Compound & Space group & System & Functional & Result \\
\hline
Pb$_{4}$Al$_{2}$O$_{7}$ & P$\bar{3}$m1 & - & r²SCAN & r2SCAN electronic dielectric constant 4.87 \\
La$_{4}$O$_{5}$S & P$\bar{3}$m1 & temperature: 300 & Boltzmann equation in PBEsol & mean phonon contribution to the thermal conductivity κ$_{ph}$ (300 K, PBEsol) 2.95 W/m·K \\